LaHfNbN₃ (P2₁/m) / DFT-r2SCAN / magnitude of the Hf quadrupole coupling constant 920 MHz / max. NQR freq. (Hf) 196 MHz / main component Vzz of the EFG tensor at Nb -1.06 ×10²¹ V/m² / EFG asymmetry parameter η at the Nb site 0.56 / magnitude of the Nb quadrupole coupling constant 8.17 MHz / max. NQR freq. (Nb) 1.33 MHz
RbBe₂ScCl₈ (R-3) / r2SCAN+rVV10 / magnitude of the Be quadrupole coupling constant 0.474 MHz / max. NQR freq. (Be) 0.237 MHz / main component Vzz of the EFG tensor at Sc -0.35 ×10²¹ V/m² / EFG asymmetry parameter η at the Sc site 0.00 / magnitude of the Sc quadrupole coupling constant 1.86 MHz / max. NQR freq. (Sc) 0.398 MHz
BaAcAlS₄ (P2₁/m) / r2SCAN+rVV10 / magnitude of the Al quadrupole coupling constant 2.18 MHz / max. NQR freq. (Al) 0.643 MHz / main component Vzz of the EFG tensor at Ac -20.3 ×10²¹ V/m² / EFG asymmetry parameter η at the Ac site 0.83
CsNaAu (I4/mmm) / DFT-r2SCAN / magnitude of the Na quadrupole coupling constant 3.71 MHz / max. NQR freq. (Na) 1.86 MHz
CaMnTeO₆ (P-31c) / r2SCAN+U / magnitude of the Mn quadrupole coupling constant 6.33 MHz / max. NQR freq. (Mn) 1.90 MHz / main component Vzz of the EFG tensor at Te 3.79 ×10²¹ V/m² / EFG asymmetry parameter η at the Te site 0.02 / main component Vzz of the EFG tensor at O -9.48 ×10²¹ V/m² / EFG asymmetry parameter η at the O site 0.91
Hf₂PdSi₂ (P4/mbm) / DFT-r2SCAN / magnitude of the Pd quadrupole coupling constant 69.2 MHz / max. NQR freq. (Pd) 20.8 MHz / main component Vzz of the EFG tensor at Si -2.14 ×10²¹ V/m² / EFG asymmetry parameter η at the Si site 0.25
HfTiP (Pnma) / DFT-r2SCAN / magnitude of the Ti quadrupole coupling constant 7.78 MHz / max. NQR freq. (Ti) 1.66 MHz / main component Vzz of the EFG tensor at P 2.53 ×10²¹ V/m² / EFG asymmetry parameter η at the P site 0.11
CaTi(SO₄)₃ (R3c) / DFT-r2SCAN / magnitude of the Ti quadrupole coupling constant 5.63 MHz / max. NQR freq. (Ti) 1.21 MHz / main component Vzz of the EFG tensor at S -4.08 ×10²¹ V/m² / EFG asymmetry parameter η at the S site 0.35 / magnitude of the S quadrupole coupling constant 6.85 MHz / max. NQR freq. (S) 3.50 MHz
Cs₂ZnSiTe₄ (Fddd) / r2SCAN+rVV10 / magnitude of the Zn quadrupole coupling constant 0.488 MHz / max. NQR freq. (Zn) 0.146 MHz / main component Vzz of the EFG tensor at Si -0.36 ×10²¹ V/m² / EFG asymmetry parameter η at the Si site 0.21 / main component Vzz of the EFG tensor at Te 42.4 ×10²¹ V/m² / EFG asymmetry parameter η at the Te site 0.64
Ce₃ONSe₂ (C2/m) / DFT-r2SCAN / magnitude of the N quadrupole coupling constant 0.476 MHz / max. NQR freq. (N) 0.375 MHz
ScHf₃N₂ (P-3m1) / DFT-r2SCAN / magnitude of the Hf quadrupole coupling constant 195 MHz / max. NQR freq. (Hf) 38.9 MHz
Tl2AgLuCl6 (P-1) / r2SCAN+rVV10 / magnitude of the Lu quadrupole coupling constant 188 MHz / max. NQR freq. (Lu) 40.1 MHz
As₂O₂Cl₆ (P2₁/c) / r2SCAN+rVV10 / magnitude of the O quadrupole coupling constant 8.21 MHz / max. NQR freq. (O) 2.33 MHz
Ba₂Al₂Ge₂P (C2/m) / DFT-r2SCAN / magnitude of the Al quadrupole coupling constant 1.43 MHz / max. NQR freq. (Al) 0.427 MHz / main component Vzz of the EFG tensor at Ge -4.26 ×10²¹ V/m² / EFG asymmetry parameter η at the Ge site 0.86 / magnitude of the Ge quadrupole coupling constant 20.2 MHz / max. NQR freq. (Ge) 3.15 MHz
HfCo₂Cu (P4/mmm) / DFT-r2SCAN / magnitude of the Co quadrupole coupling constant 30.3 MHz / max. NQR freq. (Co) 6.50 MHz / main component Vzz of the EFG tensor at Cu -1.06 ×10²¹ V/m² / EFG asymmetry parameter η at the Cu site 0.00 / magnitude of the Cu quadrupole coupling constant 5.64 MHz / max. NQR freq. (Cu) 2.82 MHz
Ba2Pt4ZnIn3 (P-4m2) / DFT-r2SCAN / magnitude of the Zn quadrupole coupling constant 11.2 MHz / max. NQR freq. (Zn) 3.36 MHz